Within r2SCAN meta-GGA, LaRh3Sn2 (P6mm) is found to have a mean Bader charge (La) of 1.53 e, a mean Bader charge (Rh) of -0.78 e and a mean Bader charge (Sn) of 0.40 e.
AgAu2Zn4 (P21/m) was studied in r2SCAN meta-GGA, where its unscreened plasma energy of free electrons equals 5.98 eV, its least unscreened plasma energy over polarisations equals 5.37 eV, its lowest plasmon equals 10.28 eV, its plasmonic quality −ε1/ε2 at 633 nm equals 0.74, its sunlight absorbed by an opaque piece equals 23 % and its daylight through a 10 nm film equals 15 %.
CeCrB4 (Pbam) was studied in r2SCAN meta-GGA, where its elastic constant (C44) equals 212 GPa, its elastic constant (C55) equals 212 GPa and its elastic constant (C66) equals 217 GPa.
Within r2SCAN+U, CuMg2Co3O8 (R3m) is found to have a mean phonon frequency (Cu) of 194 cm-1, a mean phonon frequency (Mg) of 363 cm-1, a mean phonon frequency (Co) of 345 cm-1 and a mean phonon frequency (O) of 497 cm-1.
Within HSE06 hybrid DFT, NaLiCaBr4 (Imma) is found to have a calculated band gap of 5.8 eV.
LiFePtO4 (Imma) was studied in HSE06 hybrid DFT, where its sizes of the largest moments within atomic spheres (Fe) equals 4.06 μB and its sizes of the largest moments within atomic spheres (O) equals 0.21 μB.
Within DFT (PBEsol), Cs2PuCl6 (P-3m1) (+2.4% biaxial strain in the (11-20) plane, other dimensions held) is found to have a lowest optical phonon at the zone centre (negative if imaginary) of 29.75 cm⁻¹.
Within r2SCAN+rVV10 shifted to the HSE06 gap, CsRb2TcCl8 (P2/m) is found to have an onset of direct absorption at 10 per μm of 1.81 eV and an efficiency of an ideal solar cell 0.5 μm thick by direct absorption of 26.1 %.
Within DFT (PBEsol), MgAs2 (I4122) is found to have a volume of 24 Å³/atom.
Within r2SCAN+rVV10, Nb2PdSe2S4 (C2/m) is found to have a mean interband ε2 from 800 to 2500 nm of 7.0.
LiLuO2 (I41/amd) was studied in DFT-LDA, where its mean electron effective mass equals 0.43 m_e.
Nd2AuZnSi2 (P-6m2) was studied in AM05+U+SOC, where its net magnetic moment equals 1.1 μB/atom.
Within r2SCAN with spin–orbit coupling, MgCdS2 (R3m) is found to have a valence spin splitting of 0.00 meV and a conduction spin splitting of 0.00 meV.
CsHgAsO4 (P-1) was studied in r2SCAN meta-GGA, where its mean Bader basin volume (Cs) equals 37.0 Å³, its mean Bader basin volume (Hg) equals 21.7 Å³, its mean Bader basin volume (As) equals 7.9 Å³ and its mean Bader basin volume (O) equals 17.0 Å³.
Within r2SCAN meta-GGA, Ba2Pd2Al (C2/c) is found to have a reflectance (450 nm) of 46 %, a reflectance (550 nm) of 52 %, a reflectance (633 nm) of 57 % and a reflectance (650 nm) of 57 %.
In15IrSe16S8 (Cm) was studied in r2SCAN+rVV10, where its density equals 4.41 g/cm³, its energy above competing phases equals 142 meV/atom and its cohesive energy equals 3.43 eV/atom.
Fe6InRh5O18 (P3) was studied in r2SCAN+U, where its calculated band gap equals 1.5 eV.
Within r2SCAN meta-GGA, CeYBiO2 (I4mm) is found to have a nearest neighbours (Y–O) of 2.26 Å, a nearest neighbours (Ce–O) of 2.31 Å and a nearest neighbours (Y–Bi) of 3.54 Å.
Within r2SCAN+rVV10 with HSE06 band edges, a N atom occupying a Te lattice site in Ge2TeSe (Pm) is found to have a transition level above valence band (0/-1) of 0.00 eV and a transition level below conduction band (0/-1) of 0.20 eV.
Tm3Ru2Ge3 (Cmcm) was studied in r2SCAN meta-GGA, where its mean interband ε2 from 800 to 2500 nm equals 25.
Within r2SCAN meta-GGA, vanadia (V2O5) (Cc) is found to have a largest shear thickness coupling k2 of 11.2 %, a largest clamped film e31f of 0.62 C/m² and a largest harvesting figure of 2.3 GPa.
Rb3AuCl2 (I4/mmm) was studied in r2SCAN+rVV10, where its formation energy equals -1.6 eV/atom.
Within SevenNet-l3i5 (machine-learned potential), Hf2Zr3MoN6 (P-62m) is found to have a lowest optical phonon at the zone centre (negative if imaginary) of 64.39 cm⁻¹.
Within r2SCAN meta-GGA, CaPt3Ga4 (P4/mmm) is found to have a width of hyperbolic range of 0.00 eV and a mean interband ε2 from 800 to 2500 nm of 44.
Within r2SCAN+U, Na4Mn2O5 (Fddd) is found to have a shear modulus of 57.4 GPa, a Young's modulus of 141 GPa, a Poisson ratio of 0.23, a density of 3.56 g/cm³, a hydrostatic bulk modulus of 85.2 GPa and a universal anisotropy index of 0.51.
NbVMoO6 (C2/c) was studied in r2SCAN+U shifted to the HSE06 gap, where its refractive index at long wavelengths equals 2.79, its electronic permittivity equals 7.77, its refractive index at 589 nm equals 2.98, its birefringence at long wavelengths equals 0.335, its birefringence at 589 nm equals 0.693 and its onset of direct absorption at 1 per μm equals 1.20 eV.
Within r2SCAN+rVV10, Tl3PaSn2S6 (C2/m) is found to have a field gradient Vzz (Pa) of 13.2 ×10²¹ V/m², a field gradient's asymmetry (Pa) of 0.40, a field gradient Vzz (Sn) of -0.50 ×10²¹ V/m² and a field gradient's asymmetry (Sn) of 0.60.
MgCd3S3Se (P3m1) (P = 4 GPa) was studied in HSE03, where its volume equals 24 Å³/atom.
SrCd2As2 (P-3m1) was studied in DFT-LDA (remark: without LO-TO splitting), where its highest zone-center phonon frequency equals 182 cm-1.
An O vacancy in BaAg2O2 (I41/amd) was studied in HSE06 hybrid DFT (remark: further charges may be stable), where its transition level above valence band (+2/+1) equals 0.35 eV, its transition level below conduction band (+2/+1) equals 2.71 eV, its transition level above valence band (+1/0) equals 1.09 eV, its transition level below conduction band (+1/0) equals 1.97 eV, its transition level above valence band (0/-2) equals 3.01 eV and its transition level below conduction band (0/-2) equals 0.05 eV.
A neutral Ge vacancy in gallium germanium telluride (GaGeTe) (R-3m) (Ge-rich growth conditions) was studied in r2SCAN+rVV10, where its unrelaxed formation energy equals 3.66 eV and its change of net moment equals 0.0 μB.
Within r2SCAN meta-GGA, Zr4AuZn3 (Pmm2) is found to have an elastic constant (C11) of 146 GPa, an elastic constant (C12) of 94.2 GPa, an elastic constant (C13) of 89.9 GPa, an elastic constant (C22) of 178 GPa, an elastic constant (C23) of 95.2 GPa and an elastic constant (C33) of 188 GPa.